Simulation summary

formula	space group	system	functional	result
C8H10FeO4	P-1, no. 2	-	r²SCAN+rVV10	net spin moment 0.00 Bohr magnetons per atom
AuBi3Ni	P2_1/m, no. 11	applied [010]–[001] shear of +6.75%	PBEsol	D(E) averaged from about 0.2 eV below to about 0.2 eV above E_F 0.444 states/eV per atom; strain energy 4.054 meV per atom; shear stress 0.864 GPa
PbFCl-type BrCaH	-	temp. 600 K	r²SCAN+rVV10	heat-carrier mean free path (median) 7.3 nm; median heat-carrier speed 2.5 km s⁻¹; median lifetime of heat-carrying phonons 2.8 ps
Nb8Pd	Fmmm, no. 69	(001) surface, 20.6 Å thick film	PBEsol	work function Φ 4.65 eV
Zn2Ni(BF4)2F6	R-3	-	HSE06	computed smallest valence-to-conduction band separation at the same k-point 3.25 eV
As3PSi2Zn2	C2, no. 5	temp. 600 K	r2SCAN	heat-carrier mean free path (median) 140 nm; median heat-carrier speed 3.1 km s⁻¹; median lifetime of heat-carrying phonons 41 ps
As5BGa2In2	I-4m2, no. 119	+3% uniaxial deformation along [110]	PET-OMAD-S (machine-learned potential)	strain energy 3.970 meV per atom; σ (uniaxial, tension positive) 1.928 GPa
AlIn5Rh6	Cmmm, no. 65	-	r2SCAN	L* (CIELAB colour) 75; a* 0.00; b* (CIELAB color) 6; chroma (C*_ab) 6
Pt5Rh5W2	C2/m, no. 12	-	r2SCAN	interband part of Im ε(ω) at a photon energy of 0.5 eV 145; interband part of Im ε(ω) at a photon energy of 0.75 eV 88; interband part of Im ε(ω) at a photon energy of 1 eV 69; interband part of Im ε(ω) at a photon energy of 1.25 eV 65; interband part of Im ε(ω) at a photon energy of 1.5 eV 56; interband part of Im ε(ω) at a photon energy of 2 eV 47
Tl4IBr3	Cmmm	-	r²SCAN+rVV10	m_e*[010] 0.32 mₑ; electron effective mass along the c axis 0.34 mₑ; electron effective mass along a 0.34 mₑ
O7SbSm3	Cmcm, no. 63	-	r2SCAN	strongest IR peak position 267 cm-1; intensity of the strongest infrared line 1219 km/mol; sum of IR intensities 9135 km/mol; highest infrared-active longitudinal optical mode frequency 718 cm-1
BaSrNF	R3m	-	r2SCAN	longitudinal e_max 0.70 C/m²; largest longitudinal piezoelectric charge coefficient 6.7 pC/N; max. shear d coefficient 8.1 pC/N; hydrostatic piezoelectric strain coefficient (magnitude) 8.6 pC/N; maximum g_33 over all directions 51.2 mV m/N; maximum thickness-mode electromechanical coupling coefficient k_t² 3.8 %